- CaCo2BP (I4mm), (100) surface, 7.2 Å film: r2SCAN meta-GGA electron work function 4.14 eV